DFT results

PET-MAD-S 1.6 (machine-learned potential) gives Hf2SnN (R-3m) a volume of the conventional unit cell (hexagonal axes) of 202.4 Å³ and a number of formula units Z of 3.